First-principles data

compound & space group & method & result \\
\hline
B3 BeTe & - & r2SCAN+rVV10 & cell volume 179.1 Å³; number of atoms in the cell 8 \\
SnReSe$_{2}$Te$_{2}$ & Pm, #6 & r2SCAN+rVV10 & cell volume V (6 atoms) 154.6 Å³ \\
Al$_{2}$CrF$_{9}$ & P$\bar{3}$m1, #164 & r2SCAN+U & unit cell volume 148.0 Å³; number of atoms in the cell 12 \\
CdSc$_{2}$S$_{4}$ thiospinel & - & vdW-DF2 & volume of the unit cell (56 atoms) 1338 Å³; volume per atom 23.89 Å³ \\